HfZrS3Se (space group P3m1) was studied in PBE+D3(BJ), where its cell volume equals 133.8 Å³ and its number of atoms in the cell equals 6.
Within r2SCAN meta-GGA, Ba3Te4O11 (space group P-1) is found to have a cell volume (Z = 2) of 673.6 Å³.
rubidium lead triiodide (RbPbI3) (space group Cmcm) was studied in r2SCAN+rVV10, where its unit-cell volume (20 atoms) equals 858.6 Å³.
CuCoMn2Se4 (space group I-4) was studied in r2SCAN meta-GGA, where its volume of the unit cell equals 358.7 Å³, its number of atoms in the cell equals 16 and its volume per atom equals 22.42 Å³.
Within DFT (PBEsol), Mg2Y3Zn (space group P-3m1) is found to have a conventional cell volume (6 atoms) of 148.5 Å³.
Ga5AlP5As (space group P3m1) was studied in DFT (PBEsol), where its unit cell volume (12 atoms) equals 246.7 Å³ and its volume per atom equals 20.56 Å³.
Within r2SCAN+U, La3FeO6 (space group Cmc21) is found to have a unit-cell volume (40 atoms) of 635.6 Å³ and a volume per atom of 15.89 Å³.
Within DFT (PBEsol), Ta3NbRu2 (space group Amm2) is found to have a conventional cell volume (12 atoms) of 194.4 Å³ and a volume per atom of 16.20 Å³.
SrZn2O3 (space group Immm) was studied in vdW-DF2, where its unit cell volume equals 161.2 Å³, its number of formula units Z equals 2 and its volume per atom equals 13.43 Å³.
Within DFT (PBEsol), cubic perovskite AlBiO3 (space group Pm-3m) is found to have a unit cell volume (5 atoms) of 53.20 Å³.
SnSi2Ge3 (space group C222) was studied in revPBE, where its unit cell volume equals 598.1 Å³ and its number of formula units Z equals 4.
NbZrTa2O8 (space group P-4m2) was studied in DFT (PBE), where its volume of the unit cell equals 128.1 Å³ and its number of atoms in the cell equals 12.